DFT results

Crystal & Space group & Case & Method & Result \\
\hline
(001) YNiGe2 surface & Cmcm & thickness t = 8.3 Å & HSE06 hybrid DFT & work function 4.2 eV \\
Na2Sr9Ni4O18 & P321 & - & r2SCAN meta-GGA & volume 13 Å³ per atom \\
ordered K0.5Na0.5TlO & Cm & - & HSE06 hybrid DFT & calculated least direct gap 2.36 eV; calculated band gap with spin-orbit coupling 1.68 eV; calculated least direct gap with spin-orbit coupling 2.32 eV \\
LaPb3(110) on an AlN(11-20) substrate & - & - & r2SCAN+rVV10 & shortest distance across 2.50 Å; interface dipole -0.452 eV \\